We ran r2SCAN on monoclinic Ac2(CN2)S2 (C2/m) and found that its vib. entropy (50 K) is 23.1 J/(mol K), its vib. entropy (100 K) is 65.8 J/(mol K), its vib. entropy (200 K) is 140.0 J/(mol K), its vib. entropy (298 K) is 193.2 J/(mol K), its vib. entropy (600 K) is 297.5 J/(mol K) and its vib. entropy (1000 K) is 380.8 J/(mol K).
We ran r2SCAN+U on orthorhombic copper chromium tungsten oxide CuCr2WO8 (Cmmm) and found that its hull distance is 73 meV per atom, its DOS at E_F is 0.16 per eV per atom, its band value of the electronic specific heat coefficient is 4.6 mJ/(mol K²), its theoretical density is 6.49 g/cc and its DOS(E_F) (with SOC) is 0.16 per eV per atom.
When orthorhombic CaPd2AsP3 (Imm2) is calculated with PBEsol+DMFT, the linear specific heat coefficient γ is 1.113 mJ/(mol K²).
We ran r2SCAN on orthorhombic Ba-Ca-Mg compound BaCaMg (Imma) and found that its hull distance is 52 meV per atom, its cohesive energy E_c is 1.96 eV/atom, its DOS at E_F is 1.03 per eV per atom, its band value of the electronic specific heat coefficient is 7.26 mJ/(mol K²) and its theoretical density is 2.60 g/cc.
When tetragonal Mo-Cu compound MoCu4 (I4/mmm) is calculated with r2SCAN, the hull distance is 106 meV per atom, the cohesive energy E_c is 4.14 eV/atom, the DOS at E_F is 0.38 per eV per atom, the band value of the electronic specific heat coefficient is 4.55 mJ/(mol K²) and the theoretical density is 9.45 g/cc.
When tetragonal LaV2Si2C (P4/mmm) is calculated with PBEsol+DMFT, the linear specific heat coefficient γ is 11.814 mJ/(mol K²).
When BaPdPtO6 (P312) is calculated with r2SCAN, the isochoric molar heat capacity at 50 K is 36.9 J/(mol K), the isochoric molar heat capacity at 100 K is 75.6 J/(mol K), the isochoric molar heat capacity at 200 K is 135.9 J/(mol K), the isochoric molar heat capacity at 298 K is 171.0 J/(mol K), the isochoric molar heat capacity at 600 K is 207.9 J/(mol K) and the isochoric molar heat capacity at 1000 K is 218.7 J/(mol K).
We ran PBEsol+DMFT on orthorhombic Y-Co-Zn compound Y4Co3Zn (Pmm2) (biaxial ε_∥ = +1%, (010) plane) and found that its linear specific heat coefficient γ is 38.464 mJ/(mol K²).
We ran r2SCAN on Fe12NiGe3 (Pm-3m) and found that its hull distance is 71 meV per atom, its cohesive energy E_c is 4.53 eV/atom, its DOS at E_F is 0.65 per eV per atom, its band value of the electronic specific heat coefficient is 24.3 mJ/(mol K²) and its theoretical density is 8.20 g/cc.
When tetragonal Sc-Nb-Ru compound Sc4NbRu5 (P4/mmm) is calculated with r2SCAN, the hull distance is 22 meV per atom, the cohesive energy E_c is 5.99 eV/atom, the DOS at E_F is 0.50 per eV per atom, the band value of the electronic specific heat coefficient is 11.8 mJ/(mol K²) and the theoretical density is 7.98 g/cc.
We ran r2SCAN on tetragonal Pb2OF2 (P42/nmc) and found that its vib. entropy (50 K) is 29.0 J/(mol K), its vib. entropy (100 K) is 71.5 J/(mol K), its vib. entropy (200 K) is 136.0 J/(mol K), its vib. entropy (298 K) is 180.0 J/(mol K), its vib. entropy (600 K) is 263.5 J/(mol K) and its vib. entropy (1000 K) is 326.5 J/(mol K).
When orthorhombic Ag-Zn compound AgZn (Cmmm) is calculated with r2SCAN, the hull distance is 15 meV per atom, the cohesive energy E_c is 2.20 eV/atom, the DOS at E_F is 0.25 per eV per atom, the band value of the electronic specific heat coefficient is 1.18 mJ/(mol K²) and the theoretical density is 9.27 g/cc.
We ran r2SCAN on non-crystalline TaCu (remark: a learned potential made the glass; some cells are partly ordered) and found that its electronic density of states at the Fermi energy is 0.66 per eV per atom and its band-structure Sommerfeld coefficient γ_band is 1.8 ×10⁻⁴ k_B/K per atom.
When MgSiSb2 (I-42d) is calculated with PET-OMAD-S (machine-learned potential), the lowest optical phonon frequency at Γ (imaginary shown as negative) is 37.08 1/cm, the coefficient of linear expansion at 300 K averaged over the three principal axes is 2.366 ppm/°C, the heat-capacity-weighted average of the mode Grüneisen parameters at 300 K is 0.250, the Cp (300 K) is 91.92 J/(mol K) and the S(298.15 K) is 144.52 J/(mol K).
When wurtzite InAs is calculated with PET-OMAD-S (machine-learned potential), the S(298.15 K) is 79.58 J/(mol K). Experiment gives InAs (F-43m) a standard entropy of 75.7 J/(mol K) (single crystal, 298 K).
When orthorhombic La-Mg-Ga compound LaMg3Ga2 (Immm) is calculated with r2SCAN, the hull distance is 72 meV per atom, the cohesive energy E_c is 2.82 eV/atom, the DOS at E_F is 0.20 per eV per atom, the band value of the electronic specific heat coefficient is 2.88 mJ/(mol K²) and the theoretical density is 4.19 g/cc.
When rhombohedral Sc-Mg-Zr-Rh compound Sc2MgZrRh4 (R-3m) is calculated with r2SCAN, the hull distance is 13 meV per atom, the cohesive energy E_c is 5.60 eV/atom, the DOS at E_F is 0.26 per eV per atom, the band value of the electronic specific heat coefficient is 4.88 mJ/(mol K²) and the theoretical density is 7.81 g/cc.
When tetragonal Ti-Nb-Ir compound Ti2Nb2Ir (I4/mmm) is calculated with r2SCAN, the hull distance is 47 meV per atom, the cohesive energy E_c is 6.30 eV/atom, the DOS at E_F is 0.80 per eV per atom, the band value of the electronic specific heat coefficient is 9.45 mJ/(mol K²), the theoretical density is 9.66 g/cc and the formation enthalpy with spin-orbit coupling is -0.428 eV/atom.
We ran r2SCAN on monoclinic Ca-Pt-Ga compound Ca2Pt2Ga (C2/c) and found that its vib. entropy (50 K) is 24.5 J/(mol K), its vib. entropy (100 K) is 72.5 J/(mol K), its vib. entropy (200 K) is 144.5 J/(mol K), its vib. entropy (298 K) is 191.5 J/(mol K), its vib. entropy (600 K) is 276.5 J/(mol K) and its vib. entropy (1000 K) is 340.0 J/(mol K).
When ScNbPd14 (P4/mmm) is calculated with r2SCAN, the hull distance is 36 meV per atom, the cohesive energy E_c is 4.60 eV/atom, the DOS at E_F is 0.94 per eV per atom, the band value of the electronic specific heat coefficient is 35.5 mJ/(mol K²) and the theoretical density is 11.1 g/cc.
We ran r2SCAN+rVV10 on monoclinic tantalum telluride Ta2Te3 (C2/m) and found that its isochoric molar heat capacity at 50 K is 51.0 J/(mol K), its isochoric molar heat capacity at 100 K is 94.0 J/(mol K), its isochoric molar heat capacity at 200 K is 115.5 J/(mol K), its isochoric molar heat capacity at 298 K is 120.5 J/(mol K), its isochoric molar heat capacity at 600 K is 123.5 J/(mol K) and its isochoric molar heat capacity at 1000 K is 124.5 J/(mol K).
When tetragonal ordered V3W0.75Mo0.25 (P4/mmm) is calculated with r2SCAN, the hull distance is 15 meV per atom, the cohesive energy E_c is 5.40 eV/atom, the DOS at E_F is 1.20 per eV per atom, the band value of the electronic specific heat coefficient is 11.32 mJ/(mol K²), the theoretical density is 9.37 g/cc and the formation enthalpy with spin-orbit coupling is -0.042 eV/atom.
When Sr5Al9 (R-3m) is calculated with r2SCAN, the vib. entropy (50 K) is 42 J/(mol K), the vib. entropy (100 K) is 150 J/(mol K), the vib. entropy (200 K) is 335 J/(mol K), the vib. entropy (298 K) is 462 J/(mol K), the vib. entropy (600 K) is 697 J/(mol K) and the vib. entropy (1000 K) is 874 J/(mol K).
We ran r2SCAN, harmonic on Ag3Sb (P63/mmc) and found that its ratio of the frequencies just above and just below the lowest phonon gap in r2SCAN (1 for a gapless spectrum) is 1, its vibrational zero-point energy at the r²SCAN level is 15.4 meV per atom and its vibrational entropy S_vib at 298 K (r2SCAN) is 199.6 J/(mol K). As measured, Ag3Sb (phase not stated) has a standard entropy of 171.5 J/(mol K) (298 K).
When rhombohedral scandium hafnium telluride ScHf3Te8 (R-3m) is calculated with r2SCAN+rVV10, the hull distance is 23 meV per atom, the cohesive energy E_c is 4.71 eV/atom, the DOS at E_F is 0.22 per eV per atom, the band value of the electronic specific heat coefficient is 6.1 mJ/(mol K²), the theoretical density is 7.04 g/cc and the formation enthalpy with spin-orbit coupling is -1.018 eV/atom.
When triclinic vanadium tin selenide VSnSe4 (P-1) is calculated with PBEsol+DMFT, the linear specific heat coefficient γ is 19.482 mJ/(mol K²).
We ran r2SCAN+rVV10 on monoclinic La4SbTe2Se (P2/m) and found that its vib. entropy (50 K) is 55.2 J/(mol K), its vib. entropy (100 K) is 148.0 J/(mol K), its vib. entropy (200 K) is 271.2 J/(mol K), its vib. entropy (298 K) is 348.0 J/(mol K), its vib. entropy (600 K) is 485.6 J/(mol K) and its vib. entropy (1000 K) is 587.2 J/(mol K).
We ran r2SCAN+rVV10 on Ga2Te2S (Cc) and found that its vib. entropy (50 K) is 33.0 J/(mol K), its vib. entropy (100 K) is 78.0 J/(mol K), its vib. entropy (200 K) is 145.5 J/(mol K), its vib. entropy (298 K) is 190.5 J/(mol K), its vib. entropy (600 K) is 275.0 J/(mol K) and its vib. entropy (1000 K) is 338.0 J/(mol K).
We ran r2SCAN+rVV10 on amorphous Ti67W24Si9 oxide (remark: a learned potential made the glass) and found that its vibrational entropy at 300 K is 2.19 k_B per atom and its zero-point energy (ZPE) is 77.5 meV per atom.
We ran PBEsol+DMFT on tetragonal Lu-Fe-In compound Lu2FeIn (P4/mmm) (at the lattice parameters of Sc2FeIn) and found that its linear specific heat coefficient γ is 5.176 mJ/(mol K²).
We ran PBEsol+DMFT on a freestanding sheet of tetragonal cobalt telluride CoTe (P4/nmm) (4 ML) and found that its linear specific heat coefficient γ is 7.236 mJ/(mol K²).
When CoNiSi (Pnma) is calculated with PBEsol+DMFT, the linear specific heat coefficient γ is 8.889 mJ/(mol K²).